Computed values

Compound, Space group, Case, Functional, Remark, Result
barium tetrafluoroborate, C2/m, K atom occupying a Ba lattice site, r2SCAN with HSE06 band edges, further charges may be stable, no. of unpaired e⁻ (charge 0) 1; no. of unpaired e⁻ (charge -1) 0.00
CaBi6O4(PO4)4, P-1, -, r2SCAN meta-GGA, -, average on-site IFC (Ca) 96 N/m; average on-site IFC (Bi) 192 N/m; average on-site IFC (P) 962 N/m; average on-site IFC (O) 279 N/m
Ag2NiPbO4, P2/m, -, DFT-LDA, not the ground state, D(E) averaged from about 0.2 eV below to about 0.2 eV above E_F 0.211 states/eV per atom; spin polarisation near the Fermi level 76.86 %; largest single-site spin moment (m_max) 1.402 μ_B
amorphous Co70B18Fe12, -, -, r2SCAN meta-GGA, a learned potential made the glass, mass density ρ_m 8.29 g/cm^3
RbDyO2, R-3m, -, r2SCAN meta-GGA, -, D(E) averaged from about 0.4 eV below to about 0.4 eV above E_F 0.654 states/eV per atom; spin polarisation near the Fermi level -100 %; largest single-site spin moment (m_max) 4.813 μ_B
Ba3Zn2Ga2, C2/m, -, r2SCAN meta-GGA, "metallic, and in good metals electrons carry most of the heat", Pugh's ductility index (B/G) 2.91; longitudinal sound velocity v_L 2.67 km s⁻¹; shear-wave speed c_s 1.29 km s⁻¹; average sound velocity 1.45 km s⁻¹; T_D 136 K; minimum phonon thermal conductivity 0.29 W/m-K
RbErO2, R-3m, -, r2SCAN meta-GGA, -, 1D u_rms(Rb) at 298 K 0.103 Å; 1D u_rms(Er) at 298 K 0.065 Å; 1D u_rms(O) at 298 K 0.079 Å
YScInN3, I4mm, -, r2SCAN meta-GGA, -, atomic volume 13 Å³/atom
Cu4Zn4Ga, I4/mmm, -, r2SCAN meta-GGA, -, average interband ε₂ between 800 and 2500 nm 17
Ba3Au3Zn8, C2/m, -, r2SCAN meta-GGA, -, CIE L* 82; a* value 3; CIE 1976 b* coordinate 2; chroma C* 3
P4/nmm LaSF(001) grown on Fd-3m Si(100), -, -, r2SCAN+rVV10 with HSE06 band edges, -, barrier height for holes going from the film to the substrate -1.99 eV; barrier height for electrons going from the substrate to the film -0.754 eV
SrLaAu3, Cmcm, -, r2SCAN meta-GGA, -, principal component of the electric field gradient at the strontium site 1.89 ×10²¹ V/m²; asymmetry parameter η of the Sr EFG tensor 0.54; Sr quadrupolar coupling magnitude 14.0 MHz; highest Sr NQR frequency 2.27 MHz; principal component of the electric field gradient at the lanthanum site -2.86 ×10²¹ V/m²